Computed values

With DFT (r2SCAN), we obtain for monoclinic Ca2Pt2Si (No. 15) a ΔE_hull of 0.0 meV atom⁻¹, an E_coh of 5.12 eV/atom, a Fermi-level density of states of 0.42 per eV per atom, an unrenormalized Sommerfeld coefficient γ0 of 4.90 mJ/(mol K²), a density of 8.01 g/cc and a ΔHf (incl. SOC) of -1.065 eV/atom.
With PBEsol+DMFT, we obtain for rhombohedral NbO3Sr (No. 167) an electronic heat capacity coefficient of 4.220 mJ/(mol K²).
Calculations on trigonal Ba2CaS3 (No. 164) with DFT-PBEsol yield a S(298.15 K) of 216.36 J/(mol K).
Calculations on tetragonal CoGaGe (No. 129) with DFT (r2SCAN) yield a constant-volume heat capacity at 50 K of 16.2 J/(mol K), a constant-volume heat capacity at 100 K of 44.4 J/(mol K), a constant-volume heat capacity at 200 K of 64.8 J/(mol K), a constant-volume heat capacity at 298 K of 69.9 J/(mol K), a constant-volume heat capacity at 600 K of 73.5 J/(mol K) and a constant-volume heat capacity at 1000 K of 74.4 J/(mol K).
With PBEsol+DMFT, we obtain for tetragonal Mn3Nb2Ti (No. 123) (-1% uniaxial strain along [100]) an electronic heat capacity coefficient of 20.346 mJ/(mol K²).
With r²SCAN+rVV10, we obtain for monoclinic RuTe12V5 (No. 12) a ΔE_hull of 129 meV atom⁻¹, an E_coh of 3.81 eV/atom, a Fermi-level density of states of 0.52 per eV per atom, an unrenormalized Sommerfeld coefficient γ0 of 22.0 mJ/(mol K²), a density of 6.72 g/cc and a ΔHf (incl. SOC) of -0.396 eV/atom.
With DFT (r2SCAN), we obtain for Ca3AuIn2 (P4/mmm) a ΔE_hull of 27 meV atom⁻¹, an E_coh of 3.06 eV/atom, a Fermi-level density of states of 0.55 per eV per atom, an unrenormalized Sommerfeld coefficient γ0 of 7.80 mJ/(mol K²), a density of 5.69 g/cc and a ΔHf (incl. SOC) of -0.653 eV/atom.
Calculations on orthorhombic Ag3Ba4Zn (No. 25) with DFT (r2SCAN) yield a ΔE_hull of 12 meV atom⁻¹, an E_coh of 2.51 eV/atom, a Fermi-level density of states of 0.79 per eV per atom, an unrenormalized Sommerfeld coefficient γ0 of 14.80 mJ/(mol K²) and a density of 5.36 g/cc.
Calculations on HfTiSn (P63/mmc) with PBEsol+DMFT yield an electronic heat capacity coefficient of 2.262 mJ/(mol K²).
Calculations on amorphous Ge8S56Se36 with r²SCAN+rVV10 (remark: a learned potential made the glass) yield a vibrational entropy (300 K) of 4.40 k_B per atom and a vibrational zero-point energy of 36.1 meV atom⁻¹.
Calculations on orthorhombic CoSi (No. 62) with PBEsol+DMFT yield an electronic heat capacity coefficient of 4.668 mJ/(mol K²). As measured, CoSi (B20, P213) has a Sommerfeld coefficient of 1.1 mJ/(mol K²).
Calculations on orthorhombic Ba2GaO5Sc (No. 74) with DFT (r2SCAN) yield a vibrational entropy S_vib at T = 50 K of 18.0 J/(mol K), a vibrational entropy S_vib at T = 100 K of 63.0 J/(mol K), a vibrational entropy S_vib at T = 200 K of 152.1 J/(mol K), a vibrational entropy S_vib at T = 298 K of 220.5 J/(mol K), a vibrational entropy S_vib at T = 600 K of 361.8 J/(mol K) and a vibrational entropy S_vib at T = 1000 K of 472.5 J/(mol K).
Calculations on CNb2Sb MAX phase (No. 194) with PBEsol+DMFT yield an electronic heat capacity coefficient of 7.388 mJ/(mol K²).
With DFT (r2SCAN), we obtain for monoclinic KO12P4Sm (No. 15) a vibrational entropy S_vib at T = 50 K of 31 J/(mol K), a vibrational entropy S_vib at T = 100 K of 92 J/(mol K), a vibrational entropy S_vib at T = 200 K of 214 J/(mol K), a vibrational entropy S_vib at T = 298 K of 317 J/(mol K), a vibrational entropy S_vib at T = 600 K of 554 J/(mol K) and a vibrational entropy S_vib at T = 1000 K of 761 J/(mol K).
Calculations on monoclinic Ag3BiCd2O6 (No. 12) with DFT (r2SCAN) yield an average atomic volume at 300 K of 15.85 Å3/atom, a ρ(300 K) of 7.45 g/cc, a static-lattice bulk modulus of 96 GPa, an inverse compressibility at 0 K of 94 GPa, an inverse compressibility at 300 K of 93 GPa and an isobaric heat capacity at 300 K of 256 J/(mol K).
With DFT (r2SCAN), we obtain for tetragonal CuGa2NiRh4 (No. 123) a ΔE_hull of 9 meV atom⁻¹, an E_coh of 4.91 eV/atom, a Fermi-level density of states of 0.47 per eV per atom, an unrenormalized Sommerfeld coefficient γ0 of 8.80 mJ/(mol K²) and a density of 10.73 g/cc.
With r²SCAN+rVV10, we obtain for monoclinic Se6V2W (No. 12) a ΔE_hull of 88 meV atom⁻¹, an E_coh of 4.52 eV/atom, a Fermi-level density of states of 0.26 per eV per atom, an unrenormalized Sommerfeld coefficient γ0 of 5.40 mJ/(mol K²), a density of 6.75 g/cc and a ΔHf (incl. SOC) of -0.683 eV/atom.
With DFT (r2SCAN), we obtain for hexagonal LaNiSb (No. 194) a ΔE_hull of 55 meV atom⁻¹, an E_coh of 4.68 eV/atom, a Fermi-level density of states of 0.34 per eV per atom, an unrenormalized Sommerfeld coefficient γ0 of 2.37 mJ/(mol K²), a density of 7.42 g/cc and a ΔHf (incl. SOC) of -0.969 eV/atom.
With PBEsol+DMFT, we obtain for Cu3Ni (R-3m) an electronic heat capacity coefficient of 6.828 mJ/(mol K²).
With DFT (r2SCAN), we obtain for tetragonal Mo2PdRh9 (No. 123) a ΔE_hull of 23 meV atom⁻¹, an E_coh of 5.52 eV/atom, a Fermi-level density of states of 0.78 per eV per atom, an unrenormalized Sommerfeld coefficient γ0 of 22.0 mJ/(mol K²) and a density of 12.06 g/cc.
Calculations on Ca6Ir5Al7 (P63/mcm) with DFT (r2SCAN) yield a ΔE_hull of 13 meV atom⁻¹, an E_coh of 4.78 eV/atom, a Fermi-level density of states of 0.73 per eV per atom, an unrenormalized Sommerfeld coefficient γ0 of 31.0 mJ/(mol K²), a density of 6.90 g/cc and a ΔHf (incl. SOC) of -0.710 eV/atom.
With DFT (r2SCAN), we obtain for Y3IrGa3 (C2/m) a ΔE_hull of 12 meV atom⁻¹, an E_coh of 4.83 eV/atom, a Fermi-level density of states of 0.39 per eV per atom, an unrenormalized Sommerfeld coefficient γ0 of 6.44 mJ/(mol K²), a density of 7.23 g/cc and a ΔHf (incl. SOC) of -0.830 eV/atom.
Calculations on tetragonal AsO4Ru (No. 109) with DFT (r2SCAN) yield a vibrational entropy S_vib at T = 50 K of 2.4 J/(mol K), a vibrational entropy S_vib at T = 100 K of 15.6 J/(mol K), a vibrational entropy S_vib at T = 200 K of 54.6 J/(mol K), a vibrational entropy S_vib at T = 298 K of 92.4 J/(mol K), a vibrational entropy S_vib at T = 600 K of 179.4 J/(mol K) and a vibrational entropy S_vib at T = 1000 K of 252.0 J/(mol K).
With r²SCAN+rVV10, we obtain for tetragonal BiNpTe (No. 129) a ΔE_hull of 0.0 meV atom⁻¹, an E_coh of 4.35 eV/atom, an unrenormalized Sommerfeld coefficient γ0 of 0.54 mJ/(mol K²), a density of 10.37 g/cc and a ΔHf (incl. SOC) of -0.947 eV/atom.